DFT results

r2SCAN+rVV10 gives InCmCl6 (space group C2, #5) a unit cell volume of 460.8 Å³ and a number of atoms in the cell of 16.
AM05 gives BaHN (space group I4mm, #107) a unit cell volume (Z = 2) of 103.4 Å³.
r2SCAN+U predicts that Cu3VO6 (space group Cmc21) has a unit cell volume of 499.2 Å³ and a number of atoms in the cell of 40.
HSE06 predicts that CaMgS2 (space group R-3m) has a unit cell volume (hexagonal axes, 12 atoms) of 243.0 Å³.
GGA-PBE predicts that Cu4AgCl5 (space group Immm, #71) has a unit cell volume of 368.4 Å³ and a number of formula units Z of 2.
PET-OMAD-S (machine-learned potential) predicts that W3Ti2 (space group I4/mmm, #139) has a unit cell volume (10 atoms) of 158.3 Å³.
r2SCAN+U+rVV10 gives CuFeO(OH)2F (space group P21/m, #11) a unit cell volume of 149.4 Å³ and a number of atoms in the cell of 16.
PBE+D3(BJ) predicts that VSeTe (space group P-6m2) has a unit cell volume of 127.9 Å³ and a number of formula units Z of 2.
r²SCAN gives Nb2Ru3Al (space group P4/mmm) a unit cell volume (6 atoms) of 89.82 Å³.
PBE0 predicts that GdCd4O(BO3)3 (space group Cm, #8) has a unit cell volume of 434.9 Å³ and a number of formula units Z of 2.
r2SCAN+U predicts that Li2VCl4 (space group Cmmm, #65) has a unit cell volume (14 atoms) of 271.7 Å³.
LDA+U predicts that YZnAsO (space group P4/nmm) has a unit cell volume (Z = 2) of 129.9 Å³ and a volume per atom of 16.24 Å³.